First-principles data

Task: estimate the r2SCAN+U result for orthorhombic Y2CrSbO7 (space group Imma).
Answer: effective density of valence states at 300 K 3.6e+19 per cm³, distance to the next valence band of its spin 0.49 eV and distance to the valence top of the other spin 1.44 eV

Task: estimate the r²SCAN result for monoclinic Eu3(BO3)2F3 (space group C2/c).
Answer: effective density of valence states at 300 K 1.5e+21 per cm³, distance to the next valence band of its spin 0.00 eV and distance to the valence top of the other spin 0.36 eV

Task: estimate the r2SCAN+rVV10 result for triclinic La7PdCl12 (space group P-1).
Answer: effective density of valence states at 300 K 9.1e+19 per cm³, distance to the next valence band of its spin 0.03 eV and distance to the valence top of the other spin 0.09 eV

Q: What does r2SCAN+rVV10 give for monoclinic Na3Ce2TiSe6 (space group C2/m)?
A: The effective density of valence states at 300 K is 1.4e+21 per cm³, the distance to the next valence band of its spin is 0.00 eV and the distance to the valence top of the other spin is 1.48 eV.

Q: What does r2SCAN+U give for rhombohedral MgTiMo(PO4)3 (space group R3c)?
A: The effective density of valence states at 300 K is 4.7e+20 per cm³, the distance to the next valence band of its spin is 0.00 eV and the distance to the valence top of the other spin is 1.89 eV.

Q: What does r2SCAN+rVV10 give for hexagonal GdUH2I4 (space group P-6m2)?
A: The effective density of valence states at 300 K is 2.7e+20 per cm³, the distance to the next valence band of its spin is 0.00 eV and the distance to the valence top of the other spin is 2.21 eV.

Q: What does r2SCAN+rVV10 give for trigonal KZnRuCl6 (space group P312)?
A: The effective density of valence states at 300 K is 4.5e+20 per cm³, the distance to the next valence band of its spin is 0.00 eV and the distance to the valence top of the other spin is 0.34 eV.

Task: estimate the r2SCAN+U result for monoclinic LiCuCrF6 (space group C2/c).
Answer: effective density of valence states at 300 K 4.6e+20 per cm³, distance to the next valence band of its spin 0.00 eV and distance to the valence top of the other spin 0.94 eV

Task: estimate the r2SCAN+U result for monoclinic KMo3O6(PO4)2 (space group P21/m).
Answer: effective density of valence states at 300 K 5.3e+20 per cm³, distance to the next valence band of its spin 0.00 eV and distance to the valence top of the other spin 1.14 eV

Task: estimate the r2SCAN+rVV10 result for CaPu2Br6 (space group C2/m).
Answer: effective density of valence states at 300 K 1.5e+21 per cm³ and distance to the next valence band of its spin 0.00 eV

Task: estimate the r²SCAN result for orthorhombic CaCr2S4 (space group Imma).
Answer: effective density of valence states at 300 K 1.3e+20 per cm³, distance to the next valence band of its spin 0.07 eV and distance to the valence top of the other spin 0.13 eV

Q: What does r2SCAN+rVV10 give for monoclinic Ca5AgCl12 (space group C2/m)?
A: The effective density of valence states at 300 K is 1e+21 per cm³, the distance to the next valence band of its spin is 0.49 eV and the distance to the valence top of the other spin is 0.12 eV.

Q: What does r2SCAN+U+rVV10 give for monoclinic RbPbVBr6 (space group C2)?
A: The effective density of valence states at 300 K is 1e+20 per cm³, the distance to the next valence band of its spin is 0.37 eV and the distance to the valence top of the other spin is 0.39 eV.

Task: estimate the r²SCAN result for rhombohedral ScCrS3 (space group R-3).
Answer: effective density of valence states at 300 K 1.6e+20 per cm³, distance to the next valence band of its spin 0.11 eV and distance to the valence top of the other spin 0.08 eV

Q: What does r2SCAN+U give for monoclinic Ba8V7O22 (space group C2/m)?
A: The effective density of valence states at 300 K is 3.5e+20 per cm³, the distance to the next valence band of its spin is 0.00 eV and the distance to the valence top of the other spin is 2.21 eV.

Q: What does r²SCAN give for triclinic KZnPd2F8 (space group P-1)?
A: The effective density of valence states at 300 K is 3.3e+20 per cm³, the distance to the next valence band of its spin is 0.43 eV and the distance to the valence top of the other spin is 0.52 eV.